Calculated properties

With PBE+D3(BJ), we obtain for BiSb3Te6 (space group Cm) a unit cell volume of 637.3 Å³ and a number of atoms in the cell of 20.
Calculations on Hf4Si2GeZn (space group P-6m2, #187) with PBEsol+SOC yield a unit cell volume of 153.2 Å³ and a number of formula units Z of 1.
With PBE+U, we obtain for rock salt manganese monoxide a cell volume V (Z = 4) of 91.68 Å³.
Calculations on IrRh2Ga3 (space group P4/mmm, #123) with LDA yield a unit cell volume of 79.80 Å³, a number of formula units Z of 1 and a volume per atom of 13.30 Å³.
With BEEF-vdW, we obtain for Ga4Se3S (space group Cm, #8) a unit cell volume of 422.2 Å³ and a number of atoms in the cell of 16.
Calculations on Ba2TeSe2 (space group I4/mmm, #139) with MACE-MPA-0 (machine-learned potential) yield a volume of the unit cell (Z = 2) of 350.8 Å³.
With HSE, we obtain for ferrous orthosilicate (Fe2SiO4) (space group Pnma, #62) a unit cell volume of 307.7 Å³ and a number of formula units Z of 4.
Calculations on AuInS2 (space group P42/m) with HSE06+D3 yield a conventional cell volume (Z = 2) of 213.6 Å³.